First-principles data

RbMg2Bi2 (I4/mmm) / r²SCAN+rVV10 / mean atomic volume 32.6 A^3/atom
LuY2BeB5 (Amm2), compare: mixture / PBE / band-gap energy calculated with the Perdew–Burke–Ernzerhof functional 0.00 eV